Calculated properties

Task: estimate the DFT (PBEsol) result for BaFe2P2 (space group I4/mmm).
Answer: unit cell volume 171.9 Å³ and number of formula units Z 2

Task: estimate the DFT (PBEsol) result for HfAuN (space group Pmmn).
Answer: volume of the unit cell (Z = 2) 93.71 Å³

Task: estimate the DFT-LDA result for KF$_{2}$ (space group R-3m, #166).
Answer: unit cell volume (hexagonal axes, Z = 6) 337.4 Å³

Task: estimate the r2SCAN meta-GGA result for CaAgAs (space group P-62m, #189).
Answer: cell volume V 192.9 Å³, number of formula units Z 3 and volume per atom 21.43 Å³